{"compound": "orthorhombic MoPd3", "space_group": "Pmmn", "method": "DFT-r2SCAN", "magnetic moment [μB per formula unit]": 0.00}
{"compound": "trigonal Sn2MoS2Se4", "space_group": "P-3m1", "method": "r2SCAN+rVV10", "remark": "doubtful: two programs disagree under rVV10; another spin order may be lower", "magnetic moment [μB/formula unit]": 2.00}
{"compound": "tetragonal RuCoCuAl", "space_group": "P4mm", "method": "LDA (VWN)", "remark": "another spin order may be lower", "magnetic moment [μB per formula unit]": 1.25}
{"compound": "trigonal Ge4TeSe3", "space_group": "P3m1", "method": "r2SCAN+rVV10", "total magnetic moment per formula unit [μB]": 0.00}
{"compound": "monoclinic CaTiSiO5", "space_group": "C2/c", "method": "DFT-r2SCAN", "magnetic moment [μB per formula unit]": 0.00}
{"compound": "monoclinic KNaFe2I8", "space_group": "C2/m", "method": "r2SCAN+U+rVV10", "magnetic moment [μB per formula unit]": 0.00}
{"compound": "rhombohedral K3AgMnCl6", "space_group": "R-3c", "method": "r2SCAN+U+rVV10", "magnetic moment [μB per formula unit]": 0.00}
{"compound": "β-NiMn", "method": "DFT-PBEsol", "total magnetic moment [μB/formula unit]": 4.32}
{"compound": "monoclinic V2WO7", "space_group": "Cm", "method": "r2SCAN+U+rVV10", "magnetic moment [μB per formula unit]": 0.00}
{"compound": "cubic MnV4W", "space_group": "F-43m", "method": "DFT-r2SCAN", "remark": "another spin order may be lower", "net moment per formula unit [μB]": 1.74}
{"compound": "orthorhombic Cr3Au2Si6", "space_group": "Immm", "method": "DFT-r2SCAN", "magnetic moment [μB/formula unit]": 0.00}
{"compound": "half-Heusler HfPdSn", "space_group": "F-43m", "method": "r2SCAN+rVV10", "total spin moment [μB/formula unit]": 0.00}
{"compound": "Co2NiCu", "space_group": "I4/mmm", "method": "DFT-PBEsol", "remark": "another spin order may be lower", "total spin moment [μB per formula unit]": 3.86}
{"compound": "monoclinic Cu5AlO4", "space_group": "C2", "method": "DFT-r2SCAN", "magnetic moment per formula unit [μB]": 0.00}
{"compound": "double perovskite La2ZnRhO6", "method": "SOGGA", "magnetic moment per formula unit [μB]": 0.98}
{"compound": "monoclinic Cu2SnSeS2", "space_group": "Cc", "method": "r2SCANh", "magnetic moment [μB per formula unit]": 0.00}
{"compound": "Ca2Pd", "space_group": "I4/mmm", "method": "DFT-PBEsol", "magnetic moment [μB/formula unit]": 0.00}
{"compound": "LiC6", "space_group": "P63/mmc", "method": "DFT-r2SCAN", "total spin moment [μB/formula unit]": 0.00}
{"compound": "orthorhombic Y7Cu2Te2", "space_group": "Imm2", "method": "r2SCAN+rVV10", "remark": "the magnetic order is undecided", "total spin moment [μB per formula unit]": 0.00}
{"compound": "triclinic AlTi3N5", "space_group": "P-1", "method": "DFT-r2SCAN", "total magnetic moment [μB per formula unit]": 0.00}
{"compound": "rhombohedral AgBiSe2", "space_group": "R-3m", "method": "DFT-PBE", "magnetic moment [μB/formula unit]": 0.00}
{"compound": "tetragonal SrPd2Cu2Si4", "space_group": "P42mc", "method": "DFT-r2SCAN", "magnetic moment [μB/formula unit]": 0.00}
{"compound": "tetragonal BiGeS4", "space_group": "I-42m", "method": "r2SCAN+rVV10", "total magnetization [μB per formula unit]": 0.00}
{"compound": "hexagonal VNbSe4", "space_group": "P-6m2", "method": "DFT-PBE", "total magnetization [μB per formula unit]": 0.97}